{"compound": "Ca-Ga-Al compound Ca₂GaAl", "space_group": "Cmcm", "method": "r²SCAN", "interband ε2 (0.5 eV)": 40, "interband ε2 (0.75 eV)": 22, "interband ε2 (1 eV)": 14, "interband ε2 (1.25 eV)": 27, "interband ε2 (1.5 eV)": 29, "interband ε2 (2 eV)": 13}
{"compound": "barium rhodium ruthenium oxide BaRhRuO₆", "space_group": "P312", "system": "for T = 600 K", "method": "r²SCAN", "median free path (heat carriers) [nm]": 5.6, "median speed (heat carriers) [km/s]": 2.6, "median lifetime (heat carriers) [ps]": 2.9}